- CuCd2InSe4 (space group Cm): r2SCAN+rVV10 In 5p electron count per atom (filled states) 1.6, Se 4p electron count per atom (filled states) 4.9, centre of gravity of the occupied Se 4p states with respect to the Fermi energy -3.29 eV
- AlZnCa2 (space group P4/mmm): r2SCAN meta-GGA Zn 3d electron count per atom (filled states) 10, centre of gravity of the occupied Zn 3d states with respect to the Fermi energy -7.16 eV, Al 3p electron count per atom (filled states) 2.9, centre of gravity of the occupied Al 3p states with respect to the Fermi energy -1.36 eV
- Mg30CrTiO32 (space group P4/mmm): r2SCAN+U Cr 3d electron count per atom (filled states) 4.5, centre of gravity of the occupied Cr 3d states with respect to the top of the valence band -2.78 eV, Ti 3d electron count per atom (filled states) 2.6, centre of gravity of the occupied Ti 3d states with respect to the top of the valence band -1.79 eV, O 2p electron count per atom (filled states) 5.5, centre of gravity of the occupied O 2p states with respect to the top of the valence band -5.76 eV
- K3MgMn2Cl9 (space group P-3m1): r2SCAN+U+rVV10 K 3p electron count per atom (filled states) 6.0, centre of gravity of the occupied K 3p states with respect to the top of the valence band -12.11 eV, Mn 3d electron count per atom (filled states) 5.2, centre of gravity of the occupied Mn 3d states with respect to the top of the valence band -2.45 eV, Cl 3p electron count per atom (filled states) 5.7, centre of gravity of the occupied Cl 3p states with respect to the top of the valence band -1.93 eV